Computed values

r2SCAN + SOC predicts that K2SSb2Se3 (P1) has a magnitude of the valence-band spin splitting of 2 meV, a k-linear spin-splitting coefficient of the valence band of 0.10 eV Å and a conduction band spin-splitting energy of 15 meV. r2SCAN gives O12Pb4Ti3Zr (I4mm) (remark: signs depend on the cell's orientation) an ionic Pockels coefficient r51 of -22.4 pm/V, an ionic Pockels coefficient r13 of -5.81 pm/V and an ionic Pockels coefficient r33 of -3.92 pm/V.